Computed values

According to HSE06+SOC, TlScS2 (space group P63/mmc) has a ratio of electrical conductivity to relaxation time at 900 K without doping of 0.0041 ×10¹⁸ per Ω m s.
At the r²SCAN+rVV10 level, InGeSiP (space group Pmm2) shows a computed E_gap of 0.86 eV.
At the HSE06 level, CsPbPdCl6 (space group C2) shows a magnitude of the largest Pd magnetic moment within atomic spheres of 0.55 Bohr magnetons and a magnitude of the largest Cl magnetic moment within atomic spheres of 0.15 Bohr magnetons.
According to HSE06, Br on S's site in ottemannite Sn2S3 (space group Pnma) (site 4c at 0.28 0.25 0.71) (remark: further charges may be stable) has a (−/+) level relative to the valence band maximum of 1.00 eV and a (−/+) level's depth below the conduction band minimum of 0.33 eV.
At the r2SCAN level, Ca5Sb3 on 4H-SiC(000-1) shows a specific interfacial energy of 1.86 J/m^2.
At the rVV10 level, hafnium ditelluride (HfTe2) (space group P63mc) (at 3 GPa) shows a lowest ω_opt(Γ) (< 0 if imaginary) of 24.15 cm-1.
At the r2SCAN level, BaCoRuP2 (space group I-4m2) shows a Ba 5d projected DOS at the Fermi level (states/eV per Ba atom) of 0.33, a Co 3d projected DOS at the Fermi level (states/eV per Co atom) of 0.38, a Ru 4d projected DOS at the Fermi level (states/eV per Ru atom) of 0.31 and a P 3p projected DOS at the Fermi level (states/eV per P atom) of 0.19.
According to HSE06, CsErZnTe3 (space group Cmcm) (remark: 4f levels left out) has a computed minimum vertical gap between the valence and conduction bands of 2.16 eV. When it is measured, the band gap is 2.12 eV (orthorhombic, approximate).
At the SCAN level, pyrite-type manganese diselenide (remark: in its own antiferromagnetic order) shows a magnetic moment of 0.00 μ_B/atom. Experimentally, MnSe2 (P-3m1) has a saturation moment per atom of 1.3 μB (monolayer, film, approximate, MBE-grown on GaSe-seeded GaAs).
At the r²SCAN+U level, RbFe(CO3)2 (space group R-3) shows a computed minimum vertical gap between the valence and conduction bands of 2.51 eV.
According to r2SCAN, SnSi5C6 (space group P31m) has a m_h* (harmonic average over directions) of 0.641 m0.
At the HSE06+SOC level, holes in BaSr2CaSb2O (space group I4mm) shows a maximum PF/τ at 300 K of 5.3 ×10¹⁰ W/(m K² s), a maximum PF/τ at 600 K of 11 ×10¹⁰ W/(m K² s) and a maximum PF/τ at 900 K of 17 ×10¹⁰ W/(m K² s).